Computed values

DFT-r2SCAN predicts that rhombohedral Zr3O (R32) has an intrinsic resistivity at 300 K of 100.0 μΩ-cm. As measured, La2Ti2O7 (P21) has an optical gap of 4.0 eV. HISS predicts that monoclinic La2Ti2O7 (C2/m) has a calculated energy gap of 6.52 eV. SOGGA11 predicts that tetragonal Ca3V2O7 (I4/mmm) has a density of states within about 0.4 eV of the Fermi energy of 0.319 states/eV per atom, a spin polarization ratio near the Fermi energy of 1.65 % and a largest local magnetic moment (spin contribution) of 0.046 Bohr magnetons. DFT-r2SCAN predicts that cubic HoH2 (remark: metallic, and in good metals electrons carry most of the heat) has a K/G of 1.49, a P-wave velocity VP of 4.60 km/s, a transverse sound velocity of 2.73 km/s, a Debye sound velocity vD of 3.03 km/s, a T_Debye of 402 K and a minimal lattice thermal conductivity (k_min) of 1.1 W m⁻¹ K⁻¹. r2SCAN+rVV10 predicts that monoclinic Sr2MgBr6 (P21/c) has a Bader volume averaged over Sr sites of 19.2 Å^3, a Bader volume averaged over Mg sites of 5.8 Å^3 and a Bader volume averaged over Br sites of 36.7 Å^3. BEEF-vdW predicts that silver substituting for palladium (12-fold site) in tetragonal Pd5ZnSe (P4/mmm) (1 of 20 replaced) has a density of states within about 0.4 eV of the Fermi energy of 0.318 states/eV per atom. DFT-r2SCAN gives trigonal Sc4In2CN (P-3m1) a C 2p orbital occupancy per atom of 3.5, an occupied C 2p band centre relative to EF of -2.15 eV, a N 2p orbital occupancy per atom of 4.2 and an occupied N 2p band centre relative to EF of -4.08 eV. DFT-r2SCAN gives trigonal SnV2O6 (P321) a mean atomic volume of 10.4 Å3/atom. SevenNet-l3i5 (machine-learned potential) gives monoclinic Ba2MgIn3 (Cm) a frequency of the lowest Γ-point optical mode (negative values denote imaginary frequencies) of 45.74 cm^-1. DFT-r2SCAN predicts that Ca2ZrO4 (Pbca) has a crystallographic density Dx of 4.01 g/cc, an energy relative to competing phases of 43 meV per atom and a cohesive energy of 6.48 eV atom⁻¹. DFT-r2SCAN predicts that Ca3Pd4Al7 (C2/m) has an unscreened free-electron (Drude) plasma energy of 4.05 eV, a smallest principal Drude plasma energy ħω_p of 2.73 eV, a lowest plasmon frequency of 13.54 eV, a quasi-static Q_LSPR (−ε1/ε2) at 633 nm of 0.63, a percentage of solar radiation absorbed by an opaque slab of 32 % and a visible transmittance T_vis at a film thickness of 10 nm of 27 %. r2SCANh predicts that monoclinic Ga2AlB3N2P4 (Cm) (+1.5% biaxial strain parallel to (001), zero out-of-plane strain) has a calculated smallest direct gap of 0.978 eV. r2SCAN+rVV10 predicts that monoclinic C2H5ClN4 (P21/c) has an energy offset between the first and second valence bands of 0.00 eV. DFT-HSE06 gives rhombohedral K4Ca(CN2)3 (R-3m) (temperature: 300) a HSE06 lattice thermal conductivity κ_lat in the c direction at 300 K from the phonon Boltzmann equation of 1.17 W m⁻¹ K⁻¹. DFT-r2SCAN predicts that tetragonal WPd12Al3 (P4/mmm) has a formation energy of -0.48 eV atom⁻¹. r2SCAN with HSE06 band edges predicts that indium substituting for cadmium in tetragonal CdGeN2 (I-42d) has a (+/0) thermodynamic transition level above the valence band edge of 2.01 eV and a (+/0) thermodynamic transition level below the conduction band edge of 0.02 eV.